crystal	space group	functional	result
CuNiCo6Al4	I4/mmm	PET-OMat-S (machine-learned potential)	unit-cell volume 274.6 Å³; number of formula units Z 2; volume per atom 11.44 Å³
HfMoWC2	R3m	DFT-r2SCAN	unit cell volume (hexagonal axes, Z = 3) 189.7 Å³; volume per atom 12.65 Å³
zincblende SnGe	-	DFT-r2SCAN	volume of the unit cell 229.6 Å³; number of formula units Z 4
trigonal Mn<sub>2</sub>ScInO<sub>6</sub>	P-3m1	MACE-MPA-0 (machine-learned potential)	cell volume V 119.7 Å³; number of atoms in the cell 10
trigonal Cu<sub>2</sub>Ni<sub>2</sub>Ca<sub>3</sub>P<sub>4</sub>	P-3m1	DFT-r2SCAN	unit-cell volume (Z = 1) 190.5 Å³; volume per atom 17.32 Å³
gamma-magnesium orthosilicate	-	r2SCAN+D3(BJ)	unit cell volume 518.3 Å³; number of atoms in the cell 56; volume per atom 9.255 Å³
tetragonal PbBa<sub>2</sub>GeO<sub>6</sub>	P4/mmm	optB86b-vdW	unit cell volume (Z = 1) 143.7 Å³; volume per atom 14.37 Å³
cubic Zn<sub>3</sub>HgTe<sub>4</sub>	P-43m	DFT-HSE06	unit-cell volume 244.0 Å³; number of formula units Z 1
monoclinic InMgAgS<sub>3</sub>	Cm	PET-OMat-S (machine-learned potential)	volume of the unit cell 294.2 Å³; number of atoms in the cell 12; volume per atom 24.52 Å³
rhombohedral AgLuSSe	R-3m	DFT-r2SCAN	cell volume V (hexagonal axes) 539.3 Å³; number of formula units Z 6
tetragonal Ga<sub>8</sub>Au	I4/mmm	DFT-r2SCAN	unit cell volume (Z = 2) 317.3 Å³
orthorhombic Bi<sub>2</sub>Li	Cmcm	MACE-MPA-0 (machine-learned potential)	unit cell volume (12 atoms) 336.8 Å³
monoclinic CrMoAs<sub>2</sub>P<sub>2</sub>	Cm	DFT-PBEsol	cell volume V 173.7 Å³; number of formula units Z 2
tetragonal AlZn<sub>2</sub>CaSi	I-4m2	r2SCAN+SOC	cell volume 181.2 Å³; number of formula units Z 2
orthorhombic sodium magnesium phosphate	Pca2<sub>1</sub>	r2SCAN+rVV10	volume of the conventional unit cell 746.5 Å³; number of formula units Z 8; volume per atom 13.33 Å³
K3NaSiCN4	Cm	PET-OMat-S (machine-learned potential)	cell volume (Z = 2) 398.0 Å³
cubic cerium nitride	Fm-3m	DFT (LDA)	unit cell volume (8 atoms) 122.0 Å³
trigonal AlGaY<sub>2</sub>N<sub>4</sub>	P3m1	DFT-PBEsol	unit cell volume (16 atoms) 228.6 Å³; volume per atom 14.29 Å³
orthorhombic CdSr<sub>2</sub>PAs	Cmc2<sub>1</sub>	DFT-HSE06	unit cell volume 561.5 Å³; number of formula units Z 4
Tl2(IO3)3	P-1	DFT-r2SCAN	unit cell volume 492.8 Å³; number of formula units Z 2
InB3P2As2	Cm	GAM	unit cell volume (16 atoms) 253.1 Å³; volume per atom 15.82 Å³
monoclinic Ga<sub>3</sub>InP<sub>3</sub>As	Cm	DFT (LDA)	unit-cell volume 345.0 Å³; number of formula units Z 2
triclinic Re<sub>2</sub>Pb<sub>5</sub>O<sub>12</sub>	P-1	r2SCAN+rVV10	unit cell volume (Z = 2) 678.3 Å³
rocksalt hafnium carbide	Fm-3m	SCAN	unit cell volume 98.16 Å³; number of atoms in the cell 8; volume per atom 12.27 Å³
tetragonal Al<sub>2</sub>Ga<sub>2</sub>Sm	I4/mmm	DFT-r2SCAN	unit cell volume 192.5 Å³; number of formula units Z 2
tetragonal Al<sub>2</sub>Zr<sub>3</sub>	P4<sub>2</sub>/mnm	DFT-r2SCAN	unit cell volume (Z = 4) 409.4 Å³
hexagonal InTaS<sub>2</sub>	P6<sub>3</sub>/mmc	DFT-r2SCAN	unit-cell volume (8 atoms) 168.0 Å³
MnWMoO6	Pc	r2SCAN+U	unit cell volume 208.3 Å³; number of formula units Z 2
trigonal TaHfSSe<sub>3</sub>	P3m1	PBE+D3(BJ)	unit cell volume 130.8 Å³; number of atoms in the cell 6
β-strontium cyanamide	-	DFT-PBE	unit cell volume (hexagonal axes) 210.2 Å³; number of atoms in the cell 12
hexagonal Ni<sub>5</sub>Ca	P6/mmm	DFT-PBEsol	unit cell volume (6 atoms) 78.98 Å³
hexagonal In<sub>2</sub>AgZnZr<sub>2</sub>	P-6m2	HISS	volume of the unit cell (6 atoms) 120.0 Å³; volume per atom 20.00 Å³